PBEsol+DMFT gives a (010)-oriented surface of Ca₂Mn₂P₂N [C2/m, no. 12] (3.7 Å film) an electronic heat capacity coefficient γ of 18.725 mJ/(mol K²). PET-OMAD-S (machine-learned potential) predicts that RuAl₂ [I4/mmm, no. 139] has an entropy at 298.15 K of 67.89 J/(mol K). r2SCAN+rVV10 predicts that amorphous Sn61Ge25In14 oxide (remark: a learned potential made the glass) has a vibrational entropy at 300 K of 2.32 k_B per atom and a zero-point energy of 70.8 meV/atom. DFT-r2SCAN predicts that UHfN₂ [R-3m, no. 166] has an energy above hull of 0.0 meV/atom, a cohesive energy of 7.14 eV/atom, a states at Fermi level of 0.33 per eV per atom, an unenhanced Sommerfeld coefficient of 3.08 mJ/(mol K²), a density of 14.11 g/cm³ and a formation energy with spin-orbit coupling of -1.797 eV/atom. DFT-r2SCAN predicts that LaGa₆Al [P4/mmm, no. 123] has an energy above hull of 22 meV/atom, a cohesive energy of 3.41 eV/atom, a states at Fermi level of 0.35 per eV per atom, an unenhanced Sommerfeld coefficient of 6.56 mJ/(mol K²) and a density of 6.07 g/cm³. PBEsol+DMFT predicts that NiAlPb [F-43m, no. 216] has an electronic heat capacity coefficient γ of 2.607 mJ/(mol K²). DFT-r2SCAN gives MgSiTeO6 [P-31c] a vibrational entropy (50 K) of 3.6 J/(mol K), a vibrational entropy (100 K) of 18.9 J/(mol K), a vibrational entropy (200 K) of 66.6 J/(mol K), a vibrational entropy (298 K) of 117.0 J/(mol K), a vibrational entropy (600 K) of 240.3 J/(mol K) and a vibrational entropy (1000 K) of 346.5 J/(mol K). r2SCAN+rVV10 gives Ba12In3O4 [Im-3] an energy above hull of 20 meV/atom, a cohesive energy of 3.84 eV/atom, a states at Fermi level of 0.55 per eV per atom, an unenhanced Sommerfeld coefficient of 24.7 mJ/(mol K²) and a density of 5.19 g/cm³.